DFT results

tetragonal Hf₃Ir [I4̄2m] | a learned potential, harmonic, at constant volume, on a structure that the potential relaxed and DFT didn't | harmonic phonon heat capacity at 298 K calculated with a machine-learned potential 97.6 J/(mol K)
trigonal Cu₃KS₂ [P3̄m1], element: K | a learned potential, harmonic, at constant volume, on a structure that the potential relaxed and DFT didn't | harmonic phonon heat capacity at 298 K calculated with a machine-learned potential 138.0 J/(mol K)